Simulation summary

When monoclinic LiPuCl5 (C2/c, monoclinic) is calculated with r2SCAN+rVV10, the magnetic moment at the Pu site is 3.86 μ_B.

We ran DFT (PBEsol) on tetragonal BeCdO2 (I-42d, tetragonal) (at 4.5 GPa) and found that its cell volume per atom is 10 Å3/atom.

We ran r2SCAN with spin–orbit coupling on conduction-band electrons in hexagonal KLiBeF4 (P6_3, hexagonal) and found that its maximum power factor divided by relaxation time at 300 K is 3.4 ×10¹⁰ W/(m K² s) and its maximum power factor divided by relaxation time at 600 K is 9.6 ×10¹⁰ W/(m K² s).

When orthorhombic Co2AlO4 (Imma, orthorhombic) is calculated with r2SCAN+U, the theoretical band gap Eg is 2.3 eV.

We ran DFT (r2SCAN) on orthorhombic Ga2Al2PAs3 (Pmm2, orthorhombic) and found that its cell length a is 3.975 Å, its b-axis length is 7.952 Å and its c-axis length is 5.616 Å.

When monoclinic C8H6O5Pb (P2_1/c, monoclinic) is calculated with r2SCAN+rVV10, the compression modulus is 31 GPa.

We ran r2SCAN+rVV10 on monoclinic BaMnSe2 (P2_1/c, monoclinic) (calculated at 300 K) and found that its κ_lat is 1.8 W/m-K, its lattice contribution to thermal conductivity in the isotopically pure limit is 1.8 W/m-K, its lattice thermal conductivity κL for 100 nm grains is 1.3 W/m-K, its thermal diffusivity of the lattice is 1.3 mm²/s, its CV/V is 1.38 MJ/(m³ K) and its specific-heat-weighted anharmonic phonon linewidth in percent of frequency is 2.0.

We ran r2SCAN+rVV10 shifted to the HSE06 gap on monoclinic C8H10CdCl2N4 (Pc, monoclinic) and found that its n∞ is 1.73, its ion-clamped dielectric constant is 2.98, its real refractive index (589 nm) is 1.76, its optical birefringence (λ → ∞) is 0.193, its double refraction for 589 nm light is 0.217 and its reciprocal dispersive power is 31.